[r²SCAN+U] FeBiSr2O6 in Fm-3m, #225: net spin moment = 0.00 μB/atom